Rb$_{2}$CuV$_{2}$O$_{4}$(PO$_{4}$)$_{2}$ in #14, at a temperature of 300 K
functional: r2SCAN
κ$_{L}$ ∥ b (within one 100 nm grain): 0.94 W/(m K)
phonon thermal conductivity in the c direction inside one 100 nm grain: 0.91 W/(m K)

Cs3SbS4 in Pnma, at 300 K
functional: r²SCAN+rVV10
lattice thermal conductivity κ$_{L}$ of an individual 100 nm crystallite along the a axis: 0.26 W/(m K)
κ$_{L}$ ∥ b (within one 100 nm grain): 0.29 W/(m K)
phonon thermal conductivity in the c direction inside one 100 nm grain: 0.25 W/(m K)

SrZnSb in C2/m, at 600 K
functional: r²SCAN+rVV10
lattice thermal conductivity κ$_{L}$ of an individual 100 nm crystallite along the a axis: 1.2 W/(m K)
κ$_{L}$ ∥ b (within one 100 nm grain): 0.97 W/(m K)
phonon thermal conductivity in the c direction inside one 100 nm grain: 0.66 W/(m K)

Ba$_{3}$Te$_{2}$S in #164, at a temperature of 300 K
functional: r²SCAN+rVV10
lattice thermal conductivity κ$_{L}$ of an individual 100 nm crystallite along the a axis: 2.3 W/(m K)
κ$_{L}$ ∥ b (within one 100 nm grain): 2.3 W/(m K)
phonon thermal conductivity in the c direction inside one 100 nm grain: 2.5 W/(m K)

ZnSn$_{2}$F$_{6}$ in #14, at a temperature of 300 K
functional: r2SCAN
lattice thermal conductivity κ$_{L}$ of an individual 100 nm crystallite along the a axis: 1.1 W/(m K)
κ$_{L}$ ∥ b (within one 100 nm grain): 0.63 W/(m K)
phonon thermal conductivity in the c direction inside one 100 nm grain: 0.66 W/(m K)

Sc$_{3}$GaO$_{6}$ in #148, at a temperature of 600 K
functional: r2SCAN
lattice thermal conductivity κ$_{L}$ of an individual 100 nm crystallite along the a axis: 5.0 W/(m K)
κ$_{L}$ ∥ b (within one 100 nm grain): 5.0 W/(m K)
phonon thermal conductivity in the c direction inside one 100 nm grain: 4.4 W/(m K)

BaNiCr$_{2}$O$_{8}$ in #148, at a temperature of 300 K
functional: r²SCAN+U
lattice thermal conductivity κ$_{L}$ of an individual 100 nm crystallite along the a axis: 2.5 W/(m K)
κ$_{L}$ ∥ b (within one 100 nm grain): 2.5 W/(m K)
phonon thermal conductivity in the c direction inside one 100 nm grain: 1.5 W/(m K)

Ca$_{2}$Pd$_{3}$O$_{8}$ in #12, at a temperature of 300 K
functional: r2SCAN
lattice thermal conductivity κ$_{L}$ of an individual 100 nm crystallite along the a axis: 6.3 W/(m K)
κ$_{L}$ ∥ b (within one 100 nm grain): 12 W/(m K)
phonon thermal conductivity in the c direction inside one 100 nm grain: 12 W/(m K)

InGeS$_{3}$ in #12, at a temperature of 300 K
functional: r²SCAN+rVV10
lattice thermal conductivity κ$_{L}$ of an individual 100 nm crystallite along the a axis: 0.78 W/(m K)
κ$_{L}$ ∥ b (within one 100 nm grain): 4.6 W/(m K)
phonon thermal conductivity in the c direction inside one 100 nm grain: 0.55 W/(m K)

CsGdS2 in P63/mmc, at 600 K
functional: r²SCAN+rVV10
lattice thermal conductivity κ$_{L}$ of an individual 100 nm crystallite along the a axis: 1.7 W/(m K)
κ$_{L}$ ∥ b (within one 100 nm grain): 1.7 W/(m K)
phonon thermal conductivity in the c direction inside one 100 nm grain: 0.90 W/(m K)

walstromite (BaCa$_{2}$Si$_{3}$O$_{9}$), at a temperature of 300 K
functional: r2SCAN
lattice thermal conductivity κ$_{L}$ of an individual 100 nm crystallite along the a axis: 2.1 W/(m K)
κ$_{L}$ ∥ b (within one 100 nm grain): 1.7 W/(m K)
phonon thermal conductivity in the c direction inside one 100 nm grain: 1.7 W/(m K)

Ca2MgTeO6 in P21/c, at 600 K
functional: r2SCAN
lattice thermal conductivity κ$_{L}$ of an individual 100 nm crystallite along the a axis: 2.6 W/(m K)
κ$_{L}$ ∥ b (within one 100 nm grain): 2.6 W/(m K)
phonon thermal conductivity in the c direction inside one 100 nm grain: 2.8 W/(m K)

CaCTeO$_{5}$ in #61, at a temperature of 300 K
functional: r2SCAN
lattice thermal conductivity κ$_{L}$ of an individual 100 nm crystallite along the a axis: 1.4 W/(m K)
κ$_{L}$ ∥ b (within one 100 nm grain): 1.8 W/(m K)
phonon thermal conductivity in the c direction inside one 100 nm grain: 1.3 W/(m K)

stibivanite (VSb2O5) in C2/c, at 600 K
functional: r²SCAN+U
lattice thermal conductivity κ$_{L}$ of an individual 100 nm crystallite along the a axis: 1.2 W/(m K)
κ$_{L}$ ∥ b (within one 100 nm grain): 0.61 W/(m K)
phonon thermal conductivity in the c direction inside one 100 nm grain: 2.2 W/(m K)

Cu$_{2}$FeSiSe$_{4}$ in #121, at a temperature of 300 K
functional: r2SCAN
lattice thermal conductivity κ$_{L}$ of an individual 100 nm crystallite along the a axis: 3.0 W/(m K)
κ$_{L}$ ∥ b (within one 100 nm grain): 3.0 W/(m K)
phonon thermal conductivity in the c direction inside one 100 nm grain: 2.3 W/(m K)

Cu$_{2}$O in #141, at a temperature of 300 K
functional: r2SCAN
lattice thermal conductivity κ$_{L}$ of an individual 100 nm crystallite along the a axis: 3.1 W/(m K)
κ$_{L}$ ∥ b (within one 100 nm grain): 3.1 W/(m K)
phonon thermal conductivity in the c direction inside one 100 nm grain: 0.70 W/(m K)

BaSrSn in #62, at a temperature of 300 K
functional: r2SCAN
lattice thermal conductivity κ$_{L}$ of an individual 100 nm crystallite along the a axis: 0.74 W/(m K)
κ$_{L}$ ∥ b (within one 100 nm grain): 0.88 W/(m K)
phonon thermal conductivity in the c direction inside one 100 nm grain: 0.88 W/(m K)

Zn3Sn2O7 in Cmc21, at 600 K
functional: r2SCAN
lattice thermal conductivity κ$_{L}$ of an individual 100 nm crystallite along the a axis: 2.2 W/(m K)
κ$_{L}$ ∥ b (within one 100 nm grain): 2.6 W/(m K)
phonon thermal conductivity in the c direction inside one 100 nm grain: 2.7 W/(m K)

GdOF in R-3m, at 600 K
functional: r2SCAN
lattice thermal conductivity κ$_{L}$ of an individual 100 nm crystallite along the a axis: 3.1 W/(m K)
κ$_{L}$ ∥ b (within one 100 nm grain): 3.1 W/(m K)
phonon thermal conductivity in the c direction inside one 100 nm grain: 2.1 W/(m K)

CuV(PO$_{4}$)$_{2}$ in #11, at a temperature of 300 K
functional: r2SCAN
lattice thermal conductivity κ$_{L}$ of an individual 100 nm crystallite along the a axis: 3.4 W/(m K)
κ$_{L}$ ∥ b (within one 100 nm grain): 5.3 W/(m K)
phonon thermal conductivity in the c direction inside one 100 nm grain: 4.2 W/(m K)

K$_{3}$GaO$_{3}$ in #12, at a temperature of 300 K
functional: r2SCAN
lattice thermal conductivity κ$_{L}$ of an individual 100 nm crystallite along the a axis: 1.6 W/(m K)
κ$_{L}$ ∥ b (within one 100 nm grain): 1.0 W/(m K)
phonon thermal conductivity in the c direction inside one 100 nm grain: 1.1 W/(m K)

CrMoF6 in R-3, at 300 K
functional: r²SCAN+U
lattice thermal conductivity κ$_{L}$ of an individual 100 nm crystallite along the a axis: 6.8 W/(m K)
κ$_{L}$ ∥ b (within one 100 nm grain): 6.8 W/(m K)
phonon thermal conductivity in the c direction inside one 100 nm grain: 9.6 W/(m K)

Ga$_{4}$SnSb$_{2}$Se in #121, at a temperature of 600 K
functional: r²SCAN+rVV10
lattice thermal conductivity κ$_{L}$ of an individual 100 nm crystallite along the a axis: 3.0 W/(m K)
κ$_{L}$ ∥ b (within one 100 nm grain): 3.0 W/(m K)
phonon thermal conductivity in the c direction inside one 100 nm grain: 2.4 W/(m K)

rhombohedral PrZnPO, at a temperature of 600 K
functional: r2SCAN
lattice thermal conductivity κ$_{L}$ of an individual 100 nm crystallite along the a axis: 3.7 W/(m K)
κ$_{L}$ ∥ b (within one 100 nm grain): 3.7 W/(m K)
phonon thermal conductivity in the c direction inside one 100 nm grain: 1.7 W/(m K)